First-principles data

Formula; Symmetry; Functional; Theoretical electronic band gap of an unsupported layer [eV]
InAsTe3; P21/m; rev-vdW-DF2; 0.00